First-principles data

Calculations on Rb₃Cr₂NpSe₆ (C2/m, No. 12) with r2SCAN+rVV10 yield a magnetic moment of 10.00 μB/formula unit. With r²SCAN, we obtain for Ta3CoAu2Zn6 (Cmmm) (remark: not the ground state) a total magnetic moment per formula unit of 1.60 μB. Calculations on SrZn₂ (Imma, No. 74) with r²SCAN yield a total spin moment per formula unit of 0.00 μB. With r²SCAN, we obtain for Li₂RuAl (Fm3̄m, No. 225) a magnetic moment of 0.00 μB per formula unit. With r2SCAN+rVV10, we obtain for Pt₇Ni₂ (P3̄1m, No. 162) (remark: other calculations of this phase find no net moment) a total magnetic moment of 3.99 μB per formula unit. With r²SCAN, we obtain for Fe3Rh12Zn (P4/mmm) a magnetic moment of 0.00 μB per formula unit. With GGA-PBEsol, we obtain for nickel niobate (NiNb₂O₆) (P4₂/mnm, No. 136) (remark: other calculations of this phase find no net moment) a net magnetic moment per f.u. of 2.00 μB. Calculations on Mn₂Al₃Si₃O₁₁(OH)₃ (P2₁/m, No. 11) with RPBE (remark: in its own antiferromagnetic order) yield a magnetic moment of 0.00 μB/formula unit. With r2SCAN+U+rVV10, we obtain for RbFe2Br8 (C2/m) a magnetic moment of 0.00 μB/formula unit. Calculations on cesium hexafluoroantimonate (CsSbF₆) (R3̄, No. 148) with r2SCAN+rVV10 yield a net magnetic moment of 0.00 μB per formula unit. Calculations on AcThP₂ (R3̄m, No. 166) with r²SCAN yield a magnetic moment of 0.00 μB per formula unit. With GGA-PBEsol, we obtain for MoTc₄N₃ (P6̄m2, No. 187) a net magnetic moment of 0.00 μB/formula unit. With r²SCAN, we obtain for Y2Ag3CrF12 (P3) (remark: another spin order may be lower) a magnetic moment of 3.01 μB/formula unit. Calculations on HgMn₅Se₂Te₄ (P3m1, No. 156) with LDA (remark: another spin order may be lower) yield a magnetic moment of 24.53 μB/formula unit. Calculations on KCoMn₂O₆ (C2/m, No. 12) with r2SCAN+U yield a magnetic moment per formula unit of 0.00 μB. With GGA-PBE, we obtain for Li2SnF6 (P-31m) a total magnetic moment of 0.00 μB per formula unit. Calculations on GaMo₂O₆ (P4₂/mnm, No. 136) with r²SCAN yield a net moment per formula unit of 0.00 μB. With r2SCAN+rVV10, we obtain for RbAuNpS3 (Cmcm) a total spin moment of 3.0 μB per formula unit. With r²SCAN, we obtain for MnAu₃Sn₄ (Cmce, No. 64) a total magnetic moment of 0.00 μB per formula unit. With r²SCAN, we obtain for Cd₂GaF₇ (Pnma, No. 62) a total magnetic moment of 0.00 μB per formula unit. With r2SCAN+rVV10, we obtain for Sr₃LaBi₄Cu₂O₁₂ (P1, No. 1) a net magnetic moment of 0.00 μB per formula unit. Calculations on Na₂Eu₂ZnO₅ (P3m1, No. 156) with r²SCAN (remark: the magnetic order is undecided) yield a net magnetic moment per f.u. of 12.0 μB. Calculations on LuPt₂Ni₂In₄ (P6₃/mmc, No. 194) with GGA-PBE yield a magnetic moment of 0.00 μB/formula unit. With r2SCAN+rVV10, we obtain for Rb₂CdIn₄As (Pmmn, No. 59) a total spin moment of 0.00 μB per formula unit. With HSE, we obtain for LiGaSn₂P₄ (I4̄, No. 82) a net magnetic moment of 0.00 μB per formula unit. With r²SCAN, we obtain for VWMnFe₃Al₂ (R3m, No. 160) a magnetic moment of 0.00 μB per formula unit. With LDA, we obtain for LaNi₂Zn₂ (I4/mmm, No. 139) a magnetic moment of 0.00 μB/formula unit. With GGA-PBEsol, we obtain for Mn2CuC (R-3m) (remark: another spin order may be lower) a magnetic moment of 4.3 μB per formula unit. Calculations on Ta3Ni11Te2 (I4/mmm) with r²SCAN yield a magnetic moment per formula unit of 0.00 μB. Calculations on Tl₂Pt₃Se₄ (P2/m, No. 10) with r2SCAN+rVV10 yield a magnetic moment of 0.00 μB/formula unit. Calculations on CrSbSe (P2₁3, No. 198) with HSE yield a total spin moment per formula unit of 3.0 μB. With r²SCAN, we obtain for Ti₃VC₄ (Pm3̄m, No. 221) a total magnetic moment of 0.00 μB per formula unit.